Calculated properties

With r²SCAN+U, we obtain for barium nickel tantalate [P-3m1, no. 164] (at a temperature of 300 K) a lattice thermal conductivity of 6.1 W m-1 K-1, a κ_lat without phonon-isotope scattering of 6.1 W m-1 K-1, a κ_ph with boundary scattering for 100 nm grains of 4.3 W m-1 K-1, a lattice component of thermal diffusivity of 2.4 mm²/s, a C_V/V of 2.48 MJ/(m³ K) and a heat-capacity-weighted phonon–phonon linewidth in per cent of frequency of 1.6.
With r²SCAN, we obtain for erbium disilicate [P21/c, no. 14] (at a temperature of 600 K) an a-axis phonon thermal conductivity κ_ph of 3.1 W m-1 K-1, a phonon thermal conductivity along b of 2.9 W m-1 K-1 and a LTC along the c-axis of 3.2 W m-1 K-1.
Calculations on M-yttrium tantalate (at a temperature of 300 K) with r²SCAN yield a lattice thermal conductivity of 5.6 W m-1 K-1, a κ_lat without phonon-isotope scattering of 5.6 W m-1 K-1, a κ_ph with boundary scattering for 100 nm grains of 4.1 W m-1 K-1, a lattice component of thermal diffusivity of 2.2 mm²/s, a C_V/V of 2.56 MJ/(m³ K) and a heat-capacity-weighted phonon–phonon linewidth in per cent of frequency of 2.2.
Calculations on BaTm2S4 [Pnma] (at 300 K) with r²SCAN+rVV10 yield an a-axis phonon thermal conductivity κ_ph of 3.1 W m-1 K-1, a phonon thermal conductivity along b of 6.0 W m-1 K-1 and a LTC along the c-axis of 3.0 W m-1 K-1.